According to r2SCAN+rVV10, Mo₅O₁₄Cl₂ (P2₁) has a unit-cell volume of 625.8 Å³ and a number of formula units Z of 2. At the r²SCAN level, LaRh (Cmcm) shows a unit-cell volume of 188.8 Å³ and a number of atoms in the cell of 8. According to revPBE, B3 BeS has a unit-cell volume (Z = 4) of 118.2 Å³. According to r²SCAN, Co₄PtCu (Pmm2) has a unit-cell volume (6 atoms) of 70.78 Å³. According to r2SCAN+D3(BJ), KBiTi₂O₆ (C2/m) has a unit-cell volume (20 atoms) of 322.7 Å³ and a volume per atom of 16.13 Å³. According to r²SCAN, ordered Cs₀.₅K₀.₅HF₂ (I422) has a unit-cell volume of 261.5 Å³ and a number of atoms in the cell of 16. According to r2SCAN+D3(BJ)-ATM+SOC, ordered Cs₀.₅Rb₀.₅GeF₃ (Pm) has a unit-cell volume of 208.2 Å³, a number of atoms in the cell of 10 and a volume per atom of 20.82 Å³. At the HSE level, La₃Sb₅O₁₂ (I-43m) shows a unit-cell volume (Z = 4) of 1401 Å³. According to HSE, Zr6SiAs2 (P-62m) has a unit-cell volume (9 atoms) of 176.7 Å³. At the GGA-PBE level, FeB-type TiSi (Pnma) shows a unit-cell volume of 119.4 Å³ and a number of formula units Z of 4. At the GGA-PBE level, matlockite (PbFCl) (P4/nmm) shows a unit-cell volume of 126.5 Å³ and a number of atoms in the cell of 6. According to AM05, Ta6FeBi2 (P-62m) has a unit-cell volume of 164.9 Å³, a number of atoms in the cell of 9 and a volume per atom of 18.32 Å³. According to PET-OMat-S (machine-learned potential), Hf₂Ti₂Al₃ (P6/mmm) has a unit-cell volume of 124.4 Å³ and a number of atoms in the cell of 7. At the r²SCAN level, InAl₃As₂Sb₂ (R3m) shows a unit-cell volume (hexagonal axes) of 660.4 Å³ and a number of formula units Z of 3. At the r²SCAN level, UFe₂Ge₂ (I4/mmm) shows a unit-cell volume of 169.8 Å³, a number of atoms in the cell of 10 and a volume per atom of 16.98 Å³. According to PET-MAD-S 1.6 (machine-learned potential), Li₂AgHF₂ (P-3m1) has a unit-cell volume (6 atoms) of 60.44 Å³ and a volume per atom of 10.07 Å³. At the r²SCAN level, IrSn4 (P3121) shows a unit-cell volume of 350.2 Å³ and a number of atoms in the cell of 15. At the AM05 level, CuAu2Zn (P4/mmm) shows a unit-cell volume of 58.85 Å³ and a number of atoms in the cell of 4. At the SevenNet-l3i5 (machine-learned potential) level, RuCo₂TiSi₈ (P4/mmm) shows a unit-cell volume (12 atoms) of 172.3 Å³. According to SOGGA11, Ti5Sn (Cmmm) has a unit-cell volume of 225.4 Å³ and a number of formula units Z of 2. According to MACE-MPA-0 (machine-learned potential), GdGa₂AlO₆ (R3) has a unit-cell volume (hexagonal axes) of 325.8 Å³ and a number of formula units Z of 3. At the r2SCAN+rVV10 level, TlBaF₅ (C2/c) shows a unit-cell volume (Z = 4) of 407.1 Å³ and a volume per atom of 14.54 Å³. According to r²SCAN, Sr2SiO4 (P21/m) has a unit-cell volume of 207.2 Å³ and a number of atoms in the cell of 14. According to r²SCAN, InNb₂CS₂ (R-3m) has a unit-cell volume (hexagonal axes) of 322.6 Å³, a number of atoms in the cell of 18 and a volume per atom of 17.92 Å³. According to r2SCAN+rVV10, K2Ag2SiTe4 (Ibam) has a unit-cell volume (36 atoms) of 1132 Å³. At the MACE-MPA-0 (machine-learned potential) level, WIr2Co (Ama2) shows a unit-cell volume (16 atoms) of 220.6 Å³. According to rigid-ion Morse (force field), ordered Ba₀.₅Sr₀.₅Zr₀.₅Ti₀.₅O₃ (P4/n) (remark: doubtful) has a unit-cell volume of 268.5 Å³, a number of atoms in the cell of 20 and a volume per atom of 13.43 Å³. According to revTPSS, TiTaHfAl9 (Fmm2) has a unit-cell volume of 768.9 Å³, a number of formula units Z of 4 and a volume per atom of 16.02 Å³. At the optB86b-vdW level, KAl3(SO4)2(OH)6 (R-3m) shows a unit-cell volume (hexagonal axes, Z = 3) of 730.9 Å³. According to PET-OMat-S (machine-learned potential), Pt₂GeSi (P2₁) has a unit-cell volume of 128.1 Å³ and a number of formula units Z of 2. According to r2SCAN+rVV10, TiCuPtAl (F-43m) has a unit-cell volume (Z = 4) of 226.6 Å³ and a volume per atom of 14.16 Å³. According to GGA-PBEsol, Cr₄IrRhSi₂ (P-4m2) (remark: doubtful) has a unit-cell volume (8 atoms) of 97.16 Å³.